Computed values

Compound & Space group & Case & Method & Remark & Result \\
\hline
ScY2LaP4 & No. 10 & - & AM05 & - & density of states within about 0.4 eV of the Fermi level 0.137 states/eV per atom \\
SnCu4Y & No. 216 & - & r²SCAN & - & density 8.16 g/cm³; energy above competing phases 142 meV/atom; cohesive energy 4.02 eV/atom; states at Fermi level 0.58 per eV per atom \\
InAgI4 & No. 82 & - & r²SCAN & - & lowest optical phonon at the zone centre (negative if imaginary) 27.42 cm⁻¹ \\
BaMg3C4O12 & No. 155 & La_{Ba} defect & HSE & further charges may be stable & transition level above valence band (+1/-1) 5.12 eV; transition level below conduction band (+1/-1) 1.69 eV; transition level above valence band (-1/-2) 5.96 eV; transition level below conduction band (-1/-2) 0.85 eV; transition level above valence band (-2/-3) 6.21 eV; transition level below conduction band (-2/-3) 0.61 eV \\